First-principles data

r²SCAN run on CaCuP₂ (Cmcm) finished: unscreened plasma energy of free electrons = 6.19 eV, least unscreened plasma energy over polarisations = 1.48 eV, lowest plasmon = 16.09 eV, plasmonic quality −ε1/ε2 at 633 nm = 0.12, sunlight absorbed by an opaque piece = 43 %
r²SCAN run on Ag₂Ga₇La₃ (R-3m) finished: interband ε2 (3 eV) = 17, interband ε2 (5 eV) = 6.9
r2SCAN+rVV10 run on a-(Ta₂O₅)₀.₄₃₁(Bi₂O₃)₀.₂₉₃(TiO₂)₀.₂₇₆ (remark: a learned potential made the glass; this method failed its lab check; its conductivities tend to be low) finished: Allen-Feldman thermal conductivity (100 K) = 0.333 W/(m K), Allen-Feldman thermal conductivity (150 K) = 0.454 W/(m K), Allen-Feldman thermal conductivity (200 K) = 0.544 W/(m K), Allen-Feldman thermal conductivity (250 K) = 0.609 W/(m K), Allen-Feldman thermal conductivity (400 K) = 0.717 W/(m K), Allen-Feldman thermal conductivity (500 K) = 0.751 W/(m K)
PET-MAD-S 1.6 (machine-learned potential) run on In6NP5 (P3m1) finished: formation energy = -0.2 eV/atom
r²SCAN run on (0001)-oriented C₅ScTa₄ surface (R-3m), outermost layer half a layer of Sc, subsurface C finished: tensile surface stress averaged over directions = 0.6 N/m
r²SCAN run on ZnₓSn₁₋ₓO (x = 0.633) (P6₃mc), substitutionally disordered alloy (remark: The cell didn't keep the structure that is given, since its atoms moved up to 1.8 Å from their sites, the atoms of one kind of site moved 0.42 Å together and it was strained by 6%, so its values are those of a distorted form) finished: mean lengths of the given structures bonds (Zn–O) = 2.03 Å, mean lengths of the given structures bonds (Sn–O) = 2.47 Å
r2SCAN+U run on CoO₈Rh₂Te (Cmmm) (remark: metallic, and in good metals electrons carry most of the heat) finished: bulk over shear modulus = 2.24, longitudinal sound speed = 6.87 km/s, transverse sound speed = 3.63 km/s, mean sound speed = 4.06 km/s, Debye temperature = 549 K, minimum lattice thermal conductivity = 1.6 W/(m K)
r²SCAN run on BaF₇V (P2₁/m) finished: electronic permittivity = 2.77, ionic permittivity = 8.48, refractive index = 1.67, birefringence = 0.059, reflectance below the gap = 0.062, electronic polarisability = 10.9 Å³ per formula unit
GGA-PBEsol run on Al₄InSb₅ (Imm2), biaxially strained by +3% in the (001) plane finished: volume = 31 Å³/atom
r2SCAN+U run on MgO₁₀V₄ (Pm) finished: mean Bader basin volume (Mg) = 5.1 Å³, mean Bader basin volume (V) = 6.8 Å³, mean Bader basin volume (O) = 14.4 Å³
PBEsol+DMFT run on β′-RuTa, biaxially strained by -1% in the (100) plane finished: largest lasting moment of a d shell in the paramagnet = 0.106 μB, largest instantaneous moment of a d shell = 1.499 μB, mass enhancement of the quasiparticles = 1.080
r²SCAN run on AuHf₁₀Sn₇ (P-31m) finished: permittivity at 633 nm (ε1) = 4.1, permittivity at 633 nm (ε2) = 18
r²SCAN run on CaP₂Rh₂ (P3₂21) finished: shear modulus = 53.0 GPa, Young's modulus = 140 GPa, Poisson ratio = 0.32, density = 5.80 g/cm³, hydrostatic bulk modulus = 130 GPa, universal anisotropy index = 0.24
HSE run on Ag₂Cs₃F₉Na (P-3m1) finished: sizes of the largest moments within atomic spheres (Ag) = 0.76 μB, sizes of the largest moments within atomic spheres (F) = 0.21 μB
r²SCAN run on Mg2AgAuO4 (Cmmm) (remark: doubtful: two programs disagree under PBEsol) finished: mean distance from Au to its 2 nearest neighbours = 2.071 Å
r²SCAN run on CaPt₅Si₂ (Immm) finished: states at Fermi level with spin-orbit coupling = 0.32 per eV per atom, cohesive energy with spin-orbit coupling = 5.50 eV/atom